## Ni5Pr in No. 191
r2SCAN results
shear modulus G: 68.1 GPa
E: 178 GPa
Poisson coefficient: 0.31
ρ: 8.68 g/cm³
bulk modulus: 152 GPa
Ranganathan–Ostoja-Starzewski anisotropy index: 0.16
observed: density 8.55 g/cm³ (CaCu5 type, X-ray density from lattice constants)

## IrBaAs in No. 198
r2SCAN+rVV10 results
shear modulus G: 28.2 GPa
E: 76.7 GPa
Poisson coefficient: 0.36
ρ: 9.07 g/cm³
bulk modulus: 91.2 GPa
Ranganathan–Ostoja-Starzewski anisotropy index: 0.35